Crystal	Symmetry	System	Method	Remark	Result
triclinic C18H15AgN4O4	P-1	-	r2SCAN+rVV10	-	elastic constant (C45) -2.1 GPa; elastic constant (C46) 2.9 GPa; elastic constant (C56) -3.1 GPa
cubic ordered Mg0.75Hg0.25Te	P-43m	neutral vacancy on the Hg sublattice	r2SCAN+rVV10	-	change of the net moment by a vacancy 1.98 μB
tetragonal Pt3PrB	P4mm	hole carriers	r2SCAN + spin-orbit coupling	The undoped crystal's own electrons and holes change the coefficient by 10 μV/K or more up to 10²¹ per cm³ at 300 K, up to 10²¹ at 600 K and up to 10²¹ at 900 K, and the second set's often at heavier doping and lower temperature too. Those values, of which some even have their sign reversed, hang on the overlap, and on giving electrons and holes the same relaxation time. r2SCAN can close a real gap. In the DFT code and without spin-orbit coupling, HSE06 gives these bands no gap	Seebeck coefficient at 900 K (doping 1e+18 per cm³) -4 μV/K; Seebeck coefficient at 900 K (doping 1e+19 per cm³) -4 μV/K; Seebeck coefficient at 900 K (doping 1e+20 per cm³) -4 μV/K; Seebeck coefficient at 900 K (doping 1e+21 per cm³) 2 μV/K
monoclinic HgCu2SiTe3S	Cm	-	r2SCAN+rVV10 and r2SCAN	-	elastic constant (C46) -1.9 GPa